We ran DFT-r2SCAN on rhombohedral Fe8ScTa3 (R3m) and found that its sizes of spin moments (with spin-orbit coupling, Sc) is 0.45 μB, its sizes of spin moments (with spin-orbit coupling, Fe) is 2.38 μB and its net spin moment (with spin-orbit coupling) is 15.25 μB per formula unit.

When Pr on Zn's site in defect chalcopyrite ZnGa2Se4 (I-4) (in the growth that favours it most) is calculated with r2SCAN with HSE06 band edges, the formation energy with Fermi level in mid gap is 1.75 eV.

When In0.25Ga0.75As0.3125Sb0.6875/GaAs0.125Sb0.875 on InAs(001) is calculated with HSE06 + spin-orbit coupling, the electron barrier from the first layer into the second is 0.220 eV, the hole barrier from the first layer into the second is -0.0690 eV, the calculated first layer's gap is 0.336 eV and the calculated second layer's gap is 0.487 eV.

When the (110) face of cubic Fe4HfSc (F-43m) is calculated with DFT-r2SCAN, the surface energy is 2.45 J/m2.

When CrRh3 (Pm-3m) is calculated with DFT-r2SCAN, the mean Bader basin volume (Cr) is 9.6 Å³ and the mean Bader basin volume (Rh) is 14.9 Å³.

When PbHfS3 (Pnma) (at 600 K) is calculated with r2SCAN+rVV10, the median speed (heat carriers along the best direction) is 1.4 km/s and the median lifetime (heat carriers along the best direction) is 2.9 ps.

When monoclinic Ga2Pd3SnSr3 (Cm) is calculated with DFT-HSE06 (remark: doubtful: it includes the strain energy of another functional's geometry), the formation energy is -0.73 eV/atom.

We ran DFT-r2SCAN on Ca2AlRhO6 (P21/c) and found that its shear modulus is 92.4 GPa, its Young's modulus is 238 GPa, its Poisson ratio is 0.29, its density is 4.77 g/cm³, its hydrostatic bulk modulus is 188 GPa and its universal anisotropy index is 0.09.

When rhombohedral O12Rb3U4 (R-3m) is calculated with r2SCAN+U, the field gradient Vzz (Rb) is 0.62 ×10²¹ V/m², the field gradient's asymmetry (Rb) is 0.21, the quadrupole coupling size (Rb) is 1.99 MHz and the highest NQR line (Rb) is 1.00 MHz.

When the neutral Ir vacancy (V_Ir) in triclinic BaIrO5 (P-1) (Ir-rich growth conditions) is calculated with DFT-r2SCAN, the unrelaxed formation energy is 12.41 eV and the change of net moment is 0.8 μB.

We ran r2SCAN+rVV10 on Rb4NaNp3S8 (R-3m) and found that its mean Bader charge (Rb) is 0.80 e, its mean Bader charge (Na) is 0.86 e, its mean Bader charge (Np) is 2.01 e and its mean Bader charge (S) is -1.26 e.

When AgSn2GeAs4 (I-42m) is calculated with r2SCAN+rVV10, the field gradient Vzz (Ag) is 4.32 ×10²¹ V/m², the field gradient's asymmetry (Ag) is 0.00, the field gradient Vzz (Sn) is -0.84 ×10²¹ V/m², the field gradient's asymmetry (Sn) is 0.00, the field gradient Vzz (Ge) is 1.00 ×10²¹ V/m² and the field gradient's asymmetry (Ge) is 0.00.

We ran r2SCANh on tetragonal AsISe2Zn4 (I-42m) and found that its calculated least direct gap is 2.07 eV, its calculated band gap with spin-orbit coupling is 1.91 eV, its density is 5.22 g/cm³ and its energy above competing phases is 22 meV/atom.

When Sr3AlSb3 (Cmce) is calculated with r2SCAN + spin-orbit coupling (remark: The undoped crystal's own electrons and holes change the coefficient by 10 μV/K or more up to 10¹⁹ per cm³ at 900 K, and the second set's often at heavier doping and lower temperature too. Those values hang on the gap, and on giving electrons and holes the same relaxation time. r2SCAN usually makes a gap too narrow. HSE06 gives these bands a gap of 0.83 eV), the undoped Seebeck coefficient (c, 600 K) is -38 μV/K and the undoped Seebeck coefficient (c, 900 K) is -74 μV/K.

We ran r2SCAN + spin-orbit coupling on holes in orthorhombic Y2S3 (diyttrium trisulfide) (Pnma) (remark: The undoped crystal's own electrons and holes change the coefficient by 10 μV/K or more up to 10¹⁸ per cm³ at 900 K, and the second set's often at heavier doping and lower temperature too. Those values hang on the gap, and on giving electrons and holes the same relaxation time. r2SCAN usually makes a gap too narrow. HSE06 gives these bands a gap of 1.44 eV) and found that its Seebeck coefficient at 300 K (doping 1e+18 per cm³) is 475 μV/K, its Seebeck coefficient at 300 K (doping 1e+19 per cm³) is 282 μV/K and its Seebeck coefficient at 300 K (doping 1e+20 per cm³) is 131 μV/K.

We ran DFT-r2SCAN on cubic CaPd4Si12 (Im-3) and found that its permittivity at 633 nm (ε1) is -0.06 and its permittivity at 633 nm (ε2) is 21.